DFT results

HSE06 predicts that Tl2Cu2Zr3S8 (C2/m) has a theoretical smallest direct band-gap energy E_g,dir of 1.74 eV, a theoretical band-gap energy (incl. SOC) of 1.64 eV and a theoretical minimum direct band gap with spin-orbit coupling of 1.73 eV. r²SCAN+rVV10 gives AgCuIn2Te2S2 (C2) a shear modulus of elasticity of 17 GPa and a Young's modulus of 48 GPa. r²SCAN+rVV10 predicts that Sr4AsPBr2 (P2/m) has a P rms displacement from equilibrium along a, ⟨u_a²⟩^(1/2), at 298 K of 0.095 Å, a r.m.s. amplitude of vibration of phosphorus parallel to the b axis at 298 K of 0.095 Å, an rms displacement of P along c at 298 K of 0.113 Å, a Br rms displacement from equilibrium along a, ⟨u_a²⟩^(1/2), at 298 K of 0.141 Å, a r.m.s. amplitude of vibration of bromine parallel to the b axis at 298 K of 0.139 Å and an rms displacement of Br along c at 298 K of 0.122 Å. r2SCAN predicts that Ca2Ir2O7 (Fd-3m) has a shear modulus of elasticity of 89 GPa. r2SCAN gives ZrCo2P2 (P-3m1) (+2% uniaxial strain along [11-20]) a cell parameter a of 3.645 Å, a unit-cell parameter c of 6.013 Å, a mass per unit volume of 6.422 g/cm3, a mean NN distance of 2.273 Å, a minimum distance from Co to its nearest neighbors of 2.174 Å and a distance from cobalt to the furthest atom in its first coordination sphere of 2.189 Å. HSE06 gives ScNbO4 (scandium niobate) (C2/m) (+1.6% biaxial strain in the (001) plane) a distance from niobium to the furthest atom in its first coordination sphere of 2.283 Å and a (001) out-of-plane strain of -0.938 %. HSE06 predicts that the H–Sn complex (H_i–Sn_In) in CuAu-I ordered In0.5Ga0.5As (an ordered alloy) has an association energy (positive = bound) for (Sn_In-H_i)[2+] from Sn_In[+] + H_i[+] of -0.28 eV and an association energy (positive = bound) for (Sn_In-H_i)[0] from Sn_In[+] + H_i[+] + 2 e⁻ of -0.01 eV. SG4 gives Pb2Hg3SeTe4 (I4mm) (remark: doubtful: it includes the strain energy of another functional's geometry) an E_f of -0.12 eV atom⁻¹. r²SCAN+rVV10 with HSE06 band edges gives R-3c InBO3(10-14) on Fd-3m C(100) an E_v(InBO3) - E_v(C) of -2.34 eV and an E_c(InBO3) - E_c(C) of -2.88 eV. r2SCAN gives Mg14ZrV (Amm2) a largest on-site spin moment (sphere-integrated) of 2.94 μ_B. r2SCAN gives Pt4AlSi3 (Pm) an optical dielectric constant (real part, 633 nm) of 11 and an ε″(633 nm) of 15. r2SCAN predicts that Pt2CuSn4 (R-3m) has a total magnetic moment per atom of 0.00 μ_B/atom. r²SCAN+rVV10 gives hexagonal CdS (0001)A covered by TiB2 (0001), coincidence cell 3 a shortest interatomic distance across the interface of 2.41 Å and a dipole-induced potential shift at the interface of 0.977 eV. HSE06 gives SrCo4P3 (P4/mmm) (on the lattice of SrRh4P3) an average DOS within approximately ±0.2 eV of the Fermi level of 0.283 states/eV per atom. r²SCAN+rVV10 gives Tl3Cu2Br2Cl5 (I4/mmm) a minimum Cu–Cl interatomic distance of 2.38 Å, a minimum Cu–Br interatomic distance of 2.51 Å and a minimum Tl–Cl interatomic distance of 3.25 Å. HSE06 predicts that ordered BeSe0.5S0.5 (P-4m2) has a phonon thermal conductivity along a at 300 K from the BTE with HSE06 force constants of 92.94 W/m·K, a κ_lat along the b axis at 300 K from the phonon Boltzmann equation in HSE06 of 92.94 W/m·K, a HSE06 lattice thermal conductivity κ_lat in the c direction at 300 K from the phonon Boltzmann equation of 66.74 W/m·K, a mean free path above which phonons carry half of the heat at 300 K (Boltzmann transport, HSE06) of 223.3 nm, a direction-averaged LTC in the isotopically pure limit at 300 K (phonon BTE at the HSE06 level) of 112.93 W/m·K and a 4ph share of the total scattering rate of heat-carrying phonons at 300 K (HSE06 phonon BTE) of 4.5 %.